DFT (PBEsol) predicts that FeGe4S2Te3 (Cm) (remark: another spin order may be lower) has a net magnetic moment of 3.20 μB per formula unit. HSE06+D3 gives GeS2 (Ibam) a magnetic moment of 0.00 μB/formula unit. DFT (r2SCAN) predicts that PbZrO4 (I41/a) has a net moment of 0.00 μB/formula unit. DFT (PBEsol) predicts that HfMn2Hg3 (P4/mmm) has a total spin moment per formula unit of 0.00 μB. DFT (PBEsol) predicts that RhCo (R-3m) has a magnetic moment of 0.00 μB per formula unit. r2SCAN+rVV10 predicts that SrCaMgP2 (Cmc21) has a total spin moment of 0.00 μB/formula unit. DFT (r2SCAN) gives BiCuF6 (R-3) a total spin moment of 0.00 μB/formula unit. DFT (r2SCAN) gives BiAl(BO3)2 (R-3) a M_tot per f.u. of 0.00 μ_B. DFT (r2SCAN) predicts that Hf3Si4AsTe (Amm2) has a net magnetic moment of 0.00 μB per formula unit. r2SCAN+rVV10 predicts that olivine-type Mg2SnSe4 has a total magnetic moment of 0.00 μB/formula unit. hybrid DFT (HSE06) predicts that CsCdI3 (F222) has a total magnetic moment per formula unit of 0.00 μB. DFT (r2SCAN) gives LaH(CN2) (P21/m) a net magnetic moment of 0.00 μB per formula unit. DFT (r2SCAN) gives FeZn8 (I4/mmm) a net moment per formula unit of 0.00 μB. DFT (r2SCAN) gives BaAs2O6 (P-31m) a total magnetic moment of 0.00 μB per formula unit. r2SCAN+rVV10 gives ferroelectric LiNbO3 (R3c) a total spin moment per formula unit of 0.00 μB. DFT (PBE) gives Li3ScCu2Ge2 (I-42d) a net magnetic moment of 0.00 μB per formula unit. r2SCAN+SOC predicts that PtFe2Pd (P4/mmm) has a magnetic moment of 7.05 μB per formula unit. DFT (r2SCAN) predicts that TlSbTeSe (R3m) has a net moment of 0.00 μB/formula unit. hybrid DFT (HSE06) predicts that Mg3FeO4 (Pm-3m) (remark: the magnetic order is undecided) has a total magnetic moment of 0.00 μB per formula unit. r2SCAN+D4 gives BiSeI (Pnma) a total magnetic moment of 0.00 μB per formula unit. DFT (r2SCAN) gives MgWRu8 (Amm2) a net magnetic moment of 0.00 μB per formula unit. DFT (r2SCAN) gives ReAlSi (Fdd2) a magnetic moment of 0.00 μB per formula unit. DFT (PBEsol) predicts that ScNi2Cu2Zn (Cmmm) has a net magnetic moment of 0.00 μB per formula unit. DFT (r2SCAN) predicts that Ta4Ru (I4/m) has a net moment per formula unit of 0.00 μB. DFT (r2SCAN) gives Au2F5 (C2/c) a net magnetic moment of 0.00 μB per formula unit. r2SCAN+rVV10 gives GdSbTe3 (R3m) (remark: the magnetic order is undecided) a total spin moment of 0.00 μB/formula unit. DFT (r2SCAN) predicts that TiMn3Ga2C2 (P3m1) has a total magnetic moment per formula unit of 3.08 μB. DFT (r2SCAN) predicts that D019 Fe3Sn (P63/mmc) has a total magnetic moment per formula unit of 7.99 μB. DFT (r2SCAN) predicts that KScW2O8 (P-3m1) has a magnetic moment of 0.00 μB per formula unit. DFT (PBEsol) predicts that MnFe2Pt2Ni5 (P4mm) (remark: another spin order may be lower) has a total spin moment of 12.00 μB/formula unit. PBE+U predicts that Rb3Ni2F7 (I4/mmm) has a total magnetic moment per formula unit of 0.00 μB. DFT (r2SCAN) gives Co2Si3P (P-4m2) a magnetic moment per formula unit of 0.00 μB.